{"formula": "BaSc2Te4", "sg": "Pnma", "xc": "r2SCAN+rVV10", "conventional cell volume (28 atoms) [Å³]": 891.8}